First-principles data

Task: estimate the TM result for Sc2TiGaO [P4/mmm].
Answer: net moment per formula unit 0.49 μB

Task: estimate the HSE result for Rb2AgP [Cmcm].
Answer: total spin moment per formula unit 0.00 μB

Q: What does r²SCAN give for NdMn2Ge2 [I4/mmm] (remark: 4f moments left out)?
A: The total spin moment per formula unit is 0.00 μB.

Task: estimate the r²SCAN+rVV10 result for cubic rubidium barium telluride Rb2Ba2Te3 [I213, no. 199].
Answer: magnetic moment per formula unit 0.00 μB

Task: estimate the r²SCAN result for orthorhombic PbCd5O4(BO3)2 [Pnma, no. 62].
Answer: total magnetic moment per formula unit 0.00 μ_B

Task: estimate the WC result for cubic cesium cobalt chloride Cs2CoCl6 [Fm-3m, no. 225].
Answer: total magnetic moment 0.96 μB/formula unit

Q: What does r²SCAN give for CaYRu2O6 [Amm2]?
A: The net magnetic moment is 0.00 μB/formula unit.

Q: What does r²SCAN give for Nb4O5 [Cmmm]?
A: The total spin moment per formula unit is 0.00 μB.

Q: What does GGA-PBE give for cubic Y-Co-Al compound Y3Co6Al2 [Im-3m, no. 229]?
A: The magnetic moment per formula unit is 4.36 μB.

Q: What does r²SCAN give for Mn7Se8 [C2/m] (remark: the magnetic order is undecided)?
A: The magnetic moment per formula unit is 3.50 μB.

Q: What does PBEsol+SOC give for tetragonal Fe-Pd-Ag compound FePd2Ag [P4/mmm, no. 123] (remark: other calculations of this phase find no net moment)?
A: The total spin moment is 3.50 μB per formula unit.

Q: What does r²SCANh give for monoclinic chromium rhenium oxide Cr2ReO5 [C2/c, no. 15]?
A: The total spin moment is 0.00 μB per formula unit.

Task: estimate the GGA-PBE result for CaCu5-type GdCo5.
Answer: total magnetic moment per formula unit 14.23 μ_B

Q: What does r²SCAN+U give for lepidocrocite (FeO2H) [Cmcm]?
A: The total magnetic moment is 0.00 μB/formula unit.

Task: estimate the r²SCAN result for BaCaAmSbO6 [C2/c].
Answer: total spin moment 6.0 μB per formula unit

Task: estimate the r²SCAN result for orthorhombic titanium indium oxide Ti3InO [Imma, no. 74].
Answer: net moment per formula unit 0.00 μB

Task: estimate the BEEF-vdW result for C15 ZrZn2.
Answer: net magnetic moment 0.91 μB per formula unit

Task: estimate the HSE result for Mg4TiN4 [P-1].
Answer: magnetic moment per formula unit 0.00 μB

Task: estimate the B3LYP result for calcite-type VBO3 [R-3c].
Answer: total magnetic moment 2.0 μB/formula unit

Q: What does r²SCAN+U give for monoclinic copper nickel oxide CuNi4O5 [C2/m, no. 12]?
A: The magnetic moment per formula unit is 0.00 μB.

Task: estimate the r²SCAN result for orthorhombic Ru-Co compound RuCo7 [Pmmm, no. 47] (remark: another spin order may be lower).
Answer: total magnetic moment per formula unit 13.9 μB

Task: estimate the r²SCAN result for MnPtSe4 [P2/m] (remark: other calculations of this phase find no net moment).
Answer: net moment 3.07 μB/formula unit

Q: What does r²SCAN give for ZrSnN2 [R3m]?
A: The total magnetic moment is 0.00 μB per formula unit.

Q: What does r²SCAN+rVV10 give for Cs2WMn2As4 [P42/nnm]?
A: The total magnetic moment per formula unit is 0.00 μ_B.

Task: estimate the r²SCAN+rVV10 result for monoclinic lithium neodymium sulfide LiNdS2 [P21/c, no. 14] (remark: 4f moments left out).
Answer: magnetic moment 0.00 μB/formula unit

Q: What does r²SCAN give for tetragonal Ta-V-Pd compound Ta2VPd9 [P4/mmm, no. 123]?
A: The magnetic moment per formula unit is 0.00 μB.

Task: estimate the r²SCAN+U+rVV10 result for monoclinic CrICl2 [C2/m, no. 12].
Answer: magnetic moment 0.00 μB per formula unit

Q: What does r²SCAN give for InTa3N6 [Pbcm]?
A: The net magnetic moment is 0.00 μB/formula unit.

Task: estimate the r²SCAN+rVV10 result for Cd5SeS4 [P21].
Answer: total magnetic moment per formula unit 0.00 μ_B

Task: estimate the BEEF-vdW result for orthorhombic zirconium titanium lead oxide ZrTiPbO2 [Cmcm, no. 63] (remark: another spin order may be lower).
Answer: magnetic moment 1.10 μB/formula unit

Task: estimate the r²SCAN result for rhombohedral yttrium aluminum germanide Y2Al3Ge [R-3m, no. 166].
Answer: magnetic moment per formula unit 0.00 μB

Q: What does r²SCAN give for Ti2CCl2 [P-3m1]?
A: The net moment is 0.00 μB/formula unit.